{"formula": "CrInO₄ (112)", "sg": "#63", "case": "outermost layer O, subsurface O, O, O and Cr, from the bulk band edges", "xc": "r²SCAN+U", "surface IP [eV]": 6.17}